r²SCAN+rVV10 run on MnN4H8Cl2 in C2/m finished: energy separation to the next valence band of the same spin = 0.43 eV
r²SCAN+rVV10 run on AmCs2Cl8 in C2/m finished: energy separation to the next valence band of the same spin = 0.19 eV